Computed values

| crystal | symmetry | system | method | remark | result | experiment |
|---|---|---|---|---|---|---|
| Ir6Ba4O19 | I23 | - | HSE06 | - | electron effective mass for density of states calculations 8.6 mₑ; effective density of states in the conduction band at 300 K 6.3e+20 cm⁻³; effective mass of a hole (m*_h) 7.9 mₑ; effective hole mass for density of states calculations 7.5 mₑ; effective density of states for holes at T = 300 K 5.2e+20 cm⁻³ | - |
| Mg2ScBTe | P4/mmm | - | r2SCAN+rVV10 | - | total magnetic moment per atom 0.0 Bohr magnetons per atom | - |
| Ac2TbNa3S6 | C2/m | - | r2SCAN+rVV10 | 4f levels left out | hull distance 24 meV per atom; ρ 4.73 g/cm3; formation energy with SOC -2.088 eV atom⁻¹ | - |
| C13H13N4O7P | P-1 | - | r2SCAN+rVV10 | - | distance between the nearest hydrogen and nitrogen atoms 1.03 Å; distance between the nearest carbon and hydrogen atoms 1.08 Å; nearest-neighbour spacing d(C–C) 1.22 Å; distance between the nearest oxygen and nitrogen atoms 1.23 Å; distance between the nearest carbon and nitrogen atoms 1.30 Å; distance between the nearest carbon and oxygen atoms 1.45 Å | - |
| TiThCeN4 | Cmcm | - | r2SCAN shifted to the HSE06 gap | - | calculated E_onset − E_g 0.08 eV; energy at which direct absorption first reaches 10 per micrometre 1.28 eV; α at 589 nm (direct transitions only) 24 per μm; ideal solar cell efficiency for a 0.5 μm thick absorber with direct absorption only 30.7 % | - |
| Al3IrMg2 | P6_3/mmc | - | MACE-MPA-0 (machine-learned potential) | without LO-TO splitting | highest phonon wavenumber at q = 0 (without LO–TO splitting) 430 cm^-1 | - |
| Zr5Na4O12 | P-3m1 | - | r2SCAN | - | electron band mass 0.80 mₑ | - |
| Pd2NiCo | P4/mmm | - | r2SCAN | - | electronic density of states at the Fermi level N(E_F) 0.95 per eV per atom | - |
| AlTaP2O12S | Cc | - | r2SCAN | signs depend on the cell's orientation | bare electronic contribution to r11 -0.72 pm/V; bare electronic contribution to r33 1.07 pm/V; bare electronic contribution to r23 -0.40 pm/V; bare electronic contribution to r13 -0.65 pm/V; bare electronic contribution to r42 -0.42 pm/V; bare electronic contribution to r21 0.57 pm/V | - |
| Al5ZnFe10 | I422 | - | r2SCAN | - | electronic density of states at the Fermi level N(E_F) 0.33 per eV per atom | - |
| SrMgOTe | P63mc | - | r2SCAN | - | calculated E_g 2.4 eV | - |
| Zn5Pd6Hf | Cmmm | - | r2SCAN | - | plasma frequency 4.60 eV; rms band velocity at the Fermi level 6.89 ×10⁵ m/s; ρ·λ 16.7 ×10⁻¹⁶ Ω m²; minimum plasma frequency 2.89 eV; maximum plasma frequency 6.07 eV; ρ_0λ along the best axis 10.0 ×10⁻¹⁶ Ω m² | - |
| Sn4PtIrCa2 | Amm2 | - | HSE06 | - | DOS within ~0.4 eV of E_F 0.273 states/eV per atom | - |
| Ba2Cu3O5 | Cmmm | - | r2SCAN | - | electron band mass 4.00 mₑ | - |
| ordered KCuSe0.5S0.5 | C2/m | - | r2SCAN+D4 | - | electron band mass 0.16 mₑ | - |
| CuInW2O8 | C2/c | F on O's site, site 8f at 0.13 0.32 0.1, in the growth that favours it most | r2SCAN with HSE06 band edges | - | defect formation energy at the valence band maximum (q = +1) 0.36 eV; defect formation energy at the valence band maximum (q = 0) 1.58 eV; defect formation energy at the valence band maximum (q = -1) 2.95 eV | - |
| InLiLaNaCl6 | R3 | - | rev-vdW-DF2 | doubtful: the cell and its end members may not have kept one structure | NaLaIn2Cl6–NaLaLi2Cl6 mixing energy (R3 endmembers as reference) 28.84 meV per atom | - |
| BiSn3Ir4Sr2 | P-4m2 | - | r2SCAN | - | CIELAB lightness L* 77; a* 1; yellowness (b*) 11; chroma (C*_ab) 11 | - |
| melilite-type Be2La2GeO7 | - | evaluated at temperature T = 600 K | r2SCAN | - | upper cut-off frequency enclosing 50% of the integrated spectral thermal conductivity κ(ω) for 100 nm grains 69 cm^-1; upper cut-off frequency enclosing 90% of the integrated spectral thermal conductivity κ(ω) for 100 nm grains 254 cm^-1 | - |
| Rb2W3O12Te | P31c | evaluated at temperature T = 300 K | r2SCAN | - | lattice thermal conductivity along the a axis 1.5 W/m-K; lattice thermal conductivity κ_l in the b direction 1.5 W/m-K; lattice thermal conductivity along the c axis 0.57 W/m-K | - |
| NbGe2 | P6_222 | - | r2SCAN | - | Ge quadrupolar coupling magnitude 41.8 MHz; frequency of the uppermost Ge NQR line 6.72 MHz | - |
| Ni10PtPdFe4 | P2/m | - | EAM (force field) | - | volume 11 Å3/atom | - |
| alpha-GeTe | - | - | r2SCAN+rVV10 | - | hole effective mass in the ab plane 0.15 mₑ; m*_h,∥c 0.21 mₑ | hole mass = 0.3 m_e (2e+20 carriers per cm³, density-of-states) |
| vacancy-ordered double perovskite TiRb2Cl6 | Fm-3m | - | r2SCAN+rVV10 | - | mean vibrational wavenumber of the Rb sublattice 65 cm^-1; mean vibrational wavenumber of the Ti sublattice 244 cm^-1; mean vibrational wavenumber of the Cl sublattice 167 cm^-1 | - |